DFT results

Formula & Symmetry & Functional & Elastic-constant Debye temperature T$_{D}$ [K] \\
\hline
MoHfN$_{2}$ & P$\bar{6}$m2, hexagonal & r2SCAN & 519.8 \\